Calculated properties

PBEsol run on W₂NbRu₂Cu [P4mm], on the lattice of Ta2NbRu2Cu (remark: doubtful) finished: Drude plasma energy ħω_p along the c axis = 2.225 eV, ρλ along the c-axis = 27.53 10⁻¹⁶ Ω m²
PBEsol run on Ru₃AgCu₂ [P4/mmm] (remark: doubtful) finished: Drude plasma energy ħω_p along the c axis = 3.934 eV